Computed values

## ZrSn2S2Se4 in Cm
rev-vdW-DF2 results
computed smallest direct gap: 0.519 eV